When GaSc3Zn2O8 (space group R-3m, #166) is calculated with PBE, the unit cell volume (hexagonal axes) is 497.0 Å³, the number of atoms in the cell is 42 and the volume per atom is 11.83 Å³. When Cu2ClI (space group R-3m, #166) is calculated with PBEsol, the unit cell volume (hexagonal axes, 12 atoms) is 231.5 Å³. We ran PBEsol on Fe4IrNiGe2 (space group P-4m2) and found that its unit cell volume is 95.46 Å³, its number of atoms in the cell is 8 and its volume per atom is 11.93 Å³. When CuKSe (space group P63/mmc, #194) is calculated with r2SCAN, the unit cell volume is 144.1 Å³ and the number of atoms in the cell is 6. We ran PBE on Au2Y (space group Fd-3m, #227) and found that its unit cell volume is 512.4 Å³ and its number of atoms in the cell is 24. We ran optB88-vdW on Bi2SnMg (space group P4/mmm, #123) and found that its unit cell volume is 118.2 Å³ and its number of atoms in the cell is 4. We ran r2SCAN on Al6Sr2Ba7O18 (space group Pnnm, #58) and found that its unit cell volume (Z = 2) is 1098 Å³ and its volume per atom is 16.64 Å³. When AlPtTa (space group Imma, #74) is calculated with EAM (force field), the unit cell volume (Z = 4) is 201.0 Å³ and the volume per atom is 16.75 Å³. We ran PET-MAD-S 1.6 (machine-learned potential) on NaInBr4 (space group R-3m) and found that its unit cell volume (hexagonal axes) is 519.6 Å³ and its number of atoms in the cell is 18. When Cu2BiBr6 (space group C2/m, #12) is calculated with r2SCAN+rVV10, the unit cell volume (18 atoms) is 536.2 Å³. We ran rVV10 on B1 PbS and found that its unit cell volume is 219.1 Å³ and its number of atoms in the cell is 8. When RbKCl2F2 (space group Cmcm, #63) is calculated with r2SCAN+D4, the unit cell volume is 554.8 Å³ and the number of atoms in the cell is 24. When LuPd2Ge (space group Pnma) is calculated with r2SCAN, the unit cell volume is 281.6 Å³ and the number of atoms in the cell is 16. We ran LDA on Ni3PdSi4 (space group Pm, #6) and found that its unit cell volume is 98.00 Å³, its number of atoms in the cell is 8 and its volume per atom is 12.25 Å³. We ran HSE06+D3(BJ) on 3R-Ta2CS2 and found that its unit cell volume (hexagonal axes, Z = 3) is 224.6 Å³ and its volume per atom is 14.97 Å³. When Sc2YAlO6 (space group R32, #155) is calculated with SevenNet-l3i5+D3(BJ) (machine-learned potential), the unit cell volume (hexagonal axes, 30 atoms) is 358.2 Å³. We ran r2SCAN+U on MnZn4O5 (space group R3m, #160) and found that its unit cell volume (hexagonal axes) is 362.1 Å³ and its number of formula units Z is 3. We ran r2SCAN on Pt2In3 (space group P-3m1) and found that its unit cell volume (Z = 1) is 100.6 Å³. We ran r2SCAN+rVV10 on Eu2La3K (space group P-3m1, #164) and found that its unit cell volume is 251.7 Å³ and its number of formula units Z is 1. We ran PBEsol on RuFeK2O6 (space group R3m, #160) and found that its unit cell volume (hexagonal axes) is 401.2 Å³, its number of formula units Z is 3 and its volume per atom is 13.38 Å³. We ran PBEsol on Ni2ZrGe2 (space group I4/mmm, #139) and found that its unit cell volume is 144.5 Å³ and its number of atoms in the cell is 10. We ran r2SCAN+rVV10 on InS (space group P63/mmc, #194) and found that its unit cell volume is 210.2 Å³ and its number of formula units Z is 4. When WTeO6 (space group P4/mmm, #123) is calculated with PBEsol, the unit cell volume (8 atoms) is 109.0 Å³. When SnCdRb2Te4 (space group I-42m, #121) is calculated with r2SCAN+rVV10, the unit cell volume (16 atoms) is 573.8 Å³ and the volume per atom is 35.86 Å³. When TaMg2N3 (space group C2/m, #12) is calculated with PET-OMAD-S (machine-learned potential), the unit cell volume (Z = 4) is 248.2 Å³. When Sn2Na4Ge3O12 (space group R-3c, #167) is calculated with r2SCAN, the unit cell volume (hexagonal axes) is 1675 Å³ and the number of atoms in the cell is 126. We ran r2SCAN+U on Zr11VO24 (space group P1) and found that its unit cell volume is 421.6 Å³ and its number of atoms in the cell is 36. We ran MACE-MPA-0 (machine-learned potential) on Zn3PrBi2 (space group P-3m1) and found that its unit cell volume is 145.8 Å³ and its number of formula units Z is 1. When AuZr2C (space group R-3m, #166) is calculated with HSE06, the unit cell volume (hexagonal axes, 12 atoms) is 203.9 Å³ and the volume per atom is 16.99 Å³. We ran SevenNet-0 (machine-learned potential) on Ni3MgLi2H9 (space group P-3m1, #164) and found that its unit cell volume is 109.6 Å³, its number of formula units Z is 1 and its volume per atom is 7.305 Å³. We ran rVV10 on SnGa4Ba4Se12 (space group P-421c, #114) and found that its unit cell volume (42 atoms) is 1261 Å³. When Nb3Sc2Ac5Te5 (space group I4/mmm, #139) is calculated with r2SCAN+rVV10, the unit cell volume is 1876 Å³ and the number of atoms in the cell is 60.